Compound & Space group & Case & Method & Remark & Result & experiment \\
\hline
rhombohedral ordered Ca$_{0.5}$Sr$_{0.5}$Se$_{0.5}$Te$_{0.5}$ & R3m, No. 160 & - & PBEsol+D3 & - & lowest zone-center optical phonon frequency (negative if imaginary) 102.9 cm-1 & - \\
monoclinic ordered K$_{0.5}$Na$_{0.5}$InIBr & P2/m, No. 10 & - & DD-r2SCANH & - & calculated E$_{gap}$ 4.1 eV & - \\
hexagonal ErHgGa & P6$_{3}$mc, No. 186 & - & r2SCAN meta-GGA & - & shear elastic modulus 53 GPa; elastic modulus 132 GPa & - \\
Ni3AuS4 & R-3m & u: 9.5, double counting: fixed, bands: pbesol, kelvin: 600 & PBEsol+DMFT at 600 K with U = 9.5 eV and a fixed double counting & - & smaller of the magnetic-ion shares of the valence and conduction band edge states in DMFT, taken as 0 when no gap exists or a wide band sets it 0.00 % & - \\
Na2CaHfTe4 & P2/m & - & HISS+SOC & - & calculated minimum direct energy gap 0.933 eV; hole effective mass (harmonic mean over directions) 0.301 mₑ & - \\
rhombohedral CsSbTe$_{2}$ & R3m, No. 160 & - & PET-MAD-S 1.6 (machine-learned potential) & without LO-TO splitting & highest Γ-point phonon frequency 140 cm-1 & - \\
tetragonal MgPd$_{15}$Sb$_{4}$ & P4/mmm, No. 123 & - & r2SCAN meta-GGA & - & bare intraband plasma frequency ħω_p 2.91 eV; lowest bare plasma energy over all polarisations 2.27 eV; localized surface plasmon resonance quality factor −ε$_{1}$/ε$_{2}$ at 633 nm 0.13; opaque-surface solar absorptance α$_{sol}$ 38 %; visible light transmission (VLT) through a 10 nm film 15 %; spectral width of the hyperbolic regime 0.00 eV & - \\
orthorhombic FeP$_{2}$ (010)/tetragonal CuGaSe$_{2}$ (103) heterostructure & - & - & r2SCAN+rVV10 with HSE06 band edges & - & band offset VBM(FeP$_{2}$) − VBM(CuGaSe$_{2}$) -0.535 eV; band offset CBM(FeP$_{2}$) − CBM(CuGaSe$_{2}$) -0.284 eV & - \\
C15 SmRh$_{2}$ & - & - & revTPSS & 4f moments left out & net magnetic moment μ 0.0 Bohr magnetons per atom & saturation moment per atom = 0.177 μB (cubic Laves) \\
orthorhombic La$_{2}$SbS$_{5}$ & Pbam, No. 55 & - & r2SCAN meta-GGA & - & formation enthalpy -1.7 eV/atom & - \\
hexagonal Rb$_{6}$ZnS$_{4}$ & P6$_{3}$mc, No. 186 & - & r2SCAN+rVV10 shifted to the HSE06 gap & - & direct optical absorption onset E$_{onset}$ at 1 μm⁻¹ 2.82 eV; calculated blueshift of the absorption onset from the bandgap 0.07 eV; direct optical absorption onset E$_{onset}$ at 10 μm⁻¹ 3.47 eV; direct absorption coefficient at 589 nm 0.00 per μm; photovoltaic efficiency limit of a 0.5 μm film from direct optical transitions 6.8 % & - \\
kawazulite (Bi$_{2}$Te$_{2}$Se) & - & start: r²SCAN & GW (G0W0@r2SCAN) & - & calculated E$_{gap}$ 0.8 eV & band gap = 0.3 eV (n-type) \\
triclinic PdTeBrCl & P-1, No. 2 & - & r2SCAN+rVV10 shifted to the HSE06 gap & - & long-wavelength refractive index 3.15; high-frequency dielectric constant ε$_{∞}$ 9.92; RI at 589 nm 4.34; long-wavelength refractive-index anisotropy 0.426; birefringence at a wavelength of 589 nm 0.943; direct optical absorption onset E$_{onset}$ at 1 μm⁻¹ 1.75 eV & - \\
La2YRhO6 & P21/c & Y vacancy & r2SCAN with HSE06 band edges & further charges may be stable & (2-/3-) charge transition level above the VBM 1.00 eV; (2-/3-) charge transition level below the CBM 2.63 eV & - \\
orthorhombic Sr$_{3}$Zn$_{2}$ & Immm, No. 71 & - & r2SCAN meta-GGA & - & formation enthalpy -0.1 eV/atom & - \\
trigonal Th$_{2}$NAsO & P3m1, No. 156 & under biaxial strain of +1.5% in the (0001) plane & r2SCAN meta-GGA & - & lowest zone-center optical phonon frequency (negative if imaginary) 88.62 cm-1; one-third of the trace of the high-frequency dielectric tensor 8.501; directionally averaged long-wavelength refractive index 2.916 & - \\
orthorhombic BaIr$_{2}$Ga$_{5}$ & Immm, No. 71 & - & SevenNet-0 (machine-learned potential) & without LO-TO splitting & highest Γ-point phonon frequency 252 cm-1 & - \\
YRu2RhGa4 & R-3m & - & r2SCAN meta-GGA & - & formation enthalpy -0.6 eV/atom & - \\
I4/mcm Nb5Ge3(101) on R-3m LiCoO2(0001) & - & - & r2SCAN+rVV10 with HSE06 band edges & this method failed a lab check: a barrier's change between two metals on one substrate & φ$_{Bn}$ 0.91 eV; φ$_{Bp}$ 3.34 eV & - \\
hexagonal Ba$_{5}$Al$_{5}$Sb & P-6m2, No. 187 & - & r2SCAN meta-GGA & - & formation enthalpy -0.5 eV/atom & - \\
Ca2B2O5 & P212121 & - & r2SCAN meta-GGA & - & conduction-band effective mass 0.55 mₑ & - \\
monoclinic Na$_{2}$HoBiS$_{4}$ & P2/m, No. 10 & - & r2SCAN meta-GGA & - & nearest-neighbour bond length d(Ho–S) 2.74 Å; nearest-neighbour bond length d(Bi–S) 2.81 Å; nearest-neighbour bond length d(Na–S) 2.88 Å & - \\
triclinic NiSnTe$_{3}$ & P-1, No. 2 & - & r2SCAN+rVV10 & - & ρ 6.76 g/cm^3; energy relative to competing phases 40 meV per atom; E$_{coh}$ 3.40 eV/atom; DOS(E$_{F}$) 0.46 per eV per atom & - \\
orthorhombic WGaSi & P222, No. 16 & - & r2SCAN meta-GGA & - & ρ 10.96 g/cm^3; energy relative to competing phases 77 meV per atom; E$_{coh}$ 5.28 eV/atom; DOS(E$_{F}$) 0.46 per eV per atom & - \\